Calculated properties

Zr4SnC3 [P63/mmc] by DFT-r2SCAN => DOS(EF) 0.29 per eV per atom
CaBaSi (101̄0) surface [No. 189] by DFT-r2SCAN => surface energy 0.66 J/m^2
Cu₂CeSr₂Se₅ [No. 12] by DFT-r2SCAN => electron effective mass m* 22.00 mₑ
Sr2MnTeO6 [I4/m] by DFT-r2SCAN => Néel point 53 K, mean-field ordering temperature 103 K, Weiss constant θ -241 K, bandwidth of spin-wave excitations 19 meV, maximum magnon propagation speed 12 km s⁻¹, smallest spin wave velocity 3.3 km s⁻¹
IrNiP [No. 216] by DFT-r2SCAN => interband imaginary permittivity ε″ at 0.5 eV 44, interband imaginary permittivity ε″ at 0.75 eV 38, interband imaginary permittivity ε″ at 1 eV 32, interband imaginary permittivity ε″ at 1.25 eV 24, interband imaginary permittivity ε″ at 1.5 eV 22, interband imaginary permittivity ε″ at 2 eV 15
Zr5V2C2N5 [P1], neutral N vacancy (site 3 of 5), 28-atom cell, from the pure elements by DFT-HSE06 (remark: doubtful: it includes the strain energy of another functional's geometry) => formation energy 3.24 eV
Bi₃LuO₆ [No. 206] by DFT-r2SCAN => computed energy gap 2.81 eV
Sb₂S₃ [No. 12], Sn_Sb center, site 4i at 0.25 0 0.68, in the growth that favours it most by r2SCAN+rVV10 with HSE06 band edges (remark: further charges may be stable) => formation energy with the Fermi level at midgap 0.48 eV
Ru₆Mo₂B [No. 225] by DFT-r2SCAN => Mo-site Vzz 0.00 ×10²¹ V/m², Ru-site Vzz -5.50 ×10²¹ V/m², EFG asymmetry parameter η at the Ru site 0.00, absolute value of the nuclear quadrupole coupling constant of ruthenium 61.1 MHz, maximum ruthenium nuclear quadrupole resonance (NQR) frequency 18.3 MHz, B-site Vzz 0.00 ×10²¹ V/m²
Ga₂ZnAu₂ [No. 164] by DFT-r2SCAN => spectral width of the hyperbolic regime 0.00 eV, mean interband ε″ (800–2500 nm) 36
Pd₂Li₃ [No. 166] by DFT-r2SCAN => minimum over directions of the r2SCAN phonon-limited resistivity ρ at 300 K 6.57 uOhm cm, r2SCAN electrical resistivity anisotropy ratio (max/min) 1.75, r2SCAN electron-phonon resistivity at 77 K in the Ziman approximation 1.61 uOhm cm, r2SCAN phonon-limited TCR at 300 K 0.373 % per K, electron mean free time in the Drude model at 300 K 22.6 fs, r2SCAN plasma frequency 4.84 eV
Mg₆SiSn [No. 38] by DFT-r2SCAN (remark: doubtful: the k-mesh, or the interpolation on it, may be too coarse) => a-axis lattice constant 5.043 Å, unit-cell parameter b 6.264 Å, c lattice constant 10.75 Å
SnSc₂Se₃S [No. 8] by PET-OMat-S (machine-learned potential) => vt (polycrystal) 2.284 km s⁻¹, elastic Debye temperature θD 254.8 K
Sn₂MgSr [No. 123] by DFT-r2SCAN => Sr-site Vzz -1.25 ×10²¹ V/m², EFG asymmetry parameter η at the Sr site 0.00, absolute value of the nuclear quadrupole coupling constant of strontium 9.21 MHz, maximum strontium nuclear quadrupole resonance (NQR) frequency 1.53 MHz, Mg-site Vzz -0.09 ×10²¹ V/m², EFG asymmetry parameter η at the Mg site 0.00
Au₂Ba₃Ge₂ [No. 71] by DFT-r2SCAN => N_5d(EF) of Ba in states/(eV·Ba atom) 0.55, N_5d(EF) of Au in states/(eV·Au atom) 0.036, N_4s(EF) of Ge in states/(eV·Ge atom) 0.019, N_4p(EF) of Ge in states/(eV·Ge atom) 0.60
Hf₃Mn₂S₈ [No. 12] by DFT-r2SCAN => distance to the convex hull 40 meV per atom, cohesive energy per atom 5.34 eV atom⁻¹, mass per unit volume 5.37 g/cm3, DFT+SOC formation energy -1.552 eV atom⁻¹